r²SCAN+rVV10 run on La₄BiTeSe₂ (P2/m) finished: Se 4p projected DOS at the Fermi level (states/eV per Se atom) = 0.045
r2SCAN meta-GGA run on LaAlO3, H migration by the interstitial mechanism, rhombohedral, charge -1 (remark: this method missed its lab check) finished: migration barrier in the (0 0 1) plane = 1.12 eV
r2SCAN meta-GGA run on CsAgF₂ (R3̄m), lattice fixed to that of RbAgF₂ finished: lowest optical-branch frequency at the BZ center (negative for an imaginary mode) = 66.04 1/cm, average ε_∞ = 2.551, mean long-wavelength refractive index = 1.597, double refraction (n_e − n_o) = -0.025
r²SCAN with spin–orbit coupling run on alpha-BaCaAlF₇, valence-band holes (remark: The holes are so heavy that they may hop rather than move in bands, which the calculation assumes) finished: thermopower at 300 K for a doping level of 1e+18 cm⁻³ = 749 μV/K, thermopower at 300 K for a doping level of 1e+19 cm⁻³ = 550 μV/K, thermopower at 300 K for a doping level of 1e+20 cm⁻³ = 351 μV/K, thermopower at 300 K for a doping level of 1e+21 cm⁻³ = 145 μV/K
r2SCAN meta-GGA run on forsterite (Mg2SiO4) (Pnma), (100) surface finished: surface ionization potential = 5.8 eV
r²SCAN with HSE06 band edges run on Hf₃O₃N₂ (Cm), chlorine substituting for oxygen (ClO), Wyck. 2a, frac. coords. 0.91 0 0.82 finished: unpaired-spin count for q = +1 = 0.00, unpaired-spin count for q = 0 = 1, unpaired-spin count for q = -1 = 0.00
DFT (PBEsol) run on ilmenite-type ZnGeO3 (R-3), +3% biaxial strain in the (11-20) plane, other dimensions held finished: calculated electronic band gap = 1.9 eV
HSE06 hybrid DFT run on K₄MgBr₆ (R3̄c) finished: calculated smallest valence-to-conduction band separation at the same k-point = 5.44 eV, calculated band gap in the presence of spin-orbit coupling = 5.26 eV, calculated smallest direct gap including spin–orbit coupling (SOC) = 5.26 eV
r2SCAN meta-GGA run on Y2MgFeC (P4/mmm) finished: bulk modulus = 81 GPa
r²SCAN+rVV10 run on a-Hf₉.₂Nb₇.₅W₆.₉Zr₆.₃O₇₀.₂ (remark: a learned potential made the glass; the cells have voids) finished: high-frequency dielectric constant ε_∞ = 4.24, static dielectric constant = 17.8
HSE06 with spin–orbit coupling run on InAs/GaAs0.875Sb0.125 on InP(110) finished: conduction band offset of GaAs₀.₈₇₅Sb₀.₁₂₅ with respect to InAs = 0.092 eV, valence band offset of InAs with respect to GaAs₀.₈₇₅Sb₀.₁₂₅ = -0.032 eV, calculated bandgap of InAs = 0.375 eV, calculated bandgap of GaAs₀.₈₇₅Sb₀.₁₂₅ = 0.435 eV
r2SCAN meta-GGA run on Ho₂Ni₂Al (Immm) finished: CIELAB lightness L* = 79, color coordinate a* = 0.00, CIELAB b* = 2, C* (CIELAB color) = 2
r2SCAN meta-GGA run on VCoAs (Pnma), 600 K finished: cutoff frequency for 50% of the phonon heat transport in 100 nm grains = 116 1/cm, cutoff frequency for 90% of the phonon heat transport in 100 nm grains = 224 1/cm
r2SCAN meta-GGA run on ScMgZrZn (F4̄3m) finished: ε_2 at 0.5 eV excluding the intraband (Drude) term = 58, ε_2 at 0.75 eV excluding the intraband (Drude) term = 44, ε_2 at 1 eV excluding the intraband (Drude) term = 32, ε_2 at 1.25 eV excluding the intraband (Drude) term = 29, ε_2 at 1.5 eV excluding the intraband (Drude) term = 24, ε_2 at 2 eV excluding the intraband (Drude) term = 16
r2SCAN meta-GGA run on Hf2Ni3Cu2 (C2/m) finished: CIELAB lightness L* = 79, color coordinate a* = 1, CIELAB b* = 2, C* (CIELAB color) = 2
r2SCAN meta-GGA run on SrIrO₃ (C2/c) (remark: elastically unstable) finished: elastic stiffness C11 = 105 GPa, elastic stiffness C12 = 73.6 GPa, elastic stiffness C13 = 69.5 GPa, elastic stiffness C22 = 125 GPa, elastic stiffness C23 = 57.5 GPa, elastic stiffness C33 = 307 GPa
r2SCAN meta-GGA run on Sr₂Ca₂Zn (I4/mmm) finished: cohesion energy = 1.91 eV per atom, crystallographic density D_x = 2.67 g/cm³
r²SCAN with spin–orbit coupling run on orthorhombic NaClO₄ (Cmcm), valence-band holes (remark: The holes are so heavy that they may hop rather than move in bands, which the calculation assumes) finished: maximum power factor per unit relaxation time (PF/τ) at 300 K = 21 ×10¹⁰ W/(m K² s), maximum power factor per unit relaxation time (PF/τ) at 600 K = 28 ×10¹⁰ W/(m K² s), maximum power factor per unit relaxation time (PF/τ) at 900 K = 29 ×10¹⁰ W/(m K² s)
r²SCAN+U run on SrCo(SO4)2 (R-3) finished: elastic shear modulus = 39.7 GPa, modulus of elasticity in tension = 99.6 GPa, Poisson ratio = 0.25, crystallographic density D_x = 3.99 g/cm³, bulk modulus = 65.8 GPa, universal anisotropy index A^U = 0.43
r2SCAN meta-GGA run on Li₈PtO₆ (R3̄), 300 K finished: cutoff frequency for 50% of the phonon heat transport in 100 nm grains = 83 1/cm, cutoff frequency for 90% of the phonon heat transport in 100 nm grains = 311 1/cm
r²SCAN and r²SCAN+rVV10 run on Ba₃OS₂ (P3̄m1) finished: ε_s = 25
GAM run on Cu2GeS2Se (Imm2) (remark: doubtful: the gap is so narrow that the bands may be crossed or inverted) finished: calculated direct band gap = 0.070 eV
r²SCAN+rVV10 run on LaAuBi (P63/mmc) finished: ħω_p = 0.99 eV, root-mean-square Fermi velocity = 5.17 ×10⁵ m/s, ρ·λ = 277 ×10⁻¹⁶ Ω m², ω_p,min = 0.83 eV, largest principal plasma frequency = 1.06 eV, resistivity × MFP along the best axis = 254 ×10⁻¹⁶ Ω m²
r2SCAN meta-GGA run on Ti0.5Nb1.5GaC (P63/mmc), random alloy finished: mean separation between nearest-neighbor titanium and carbon atoms = 2.13 Å, mean separation between nearest-neighbor niobium and carbon atoms = 2.18 Å
HSE06+D3 run on Te₂Se (R3m), biaxial ε_∥ = -2.4%, (0001) plane finished: calculated direct band gap = 1.135 eV
r²SCAN with hybrid band edges run on a-Hf₀.₉Y₀.₁O₁.₉₅/4H-SiC (remark: a learned potential made the glass) finished: hole tunneling barrier = 2.115 eV
r²SCAN+U run on SrCaVF6 (P-31c) finished: specific heat c_v at 298 K = 0.671 J/(g K)
DFT (PBEsol) run on Hg3ZnS2Te2 (Pmm2), +1.2% biaxial strain in the (001) plane finished: lowest optical-branch frequency at the BZ center (negative for an imaginary mode) = 13.39 1/cm
HSE06 hybrid DFT run on BaIn₂Se₄ (Fddd), lanthanum substituting for barium (LaBa), Wyck. 8a, frac. coords. 0.12 0.12 0.12 (remark: further charges may be stable) finished: transition level ε(+/0) measured from the VBM = 2.63 eV, transition level ε(+/0) measured down from the CBM = 0.04 eV
r2SCAN meta-GGA run on Cs₂CaP₄O₁₂ (I4̄) finished: cell volume per atom = 16 A^3/atom
HSE06 hybrid DFT run on C15H16N2S (P-1) finished: calculated electronic band gap = 4.1 eV
r2SCAN meta-GGA run on Sc₂Zn₃In₃ (Pmmm) finished: heat of formation = -0.4 eV per atom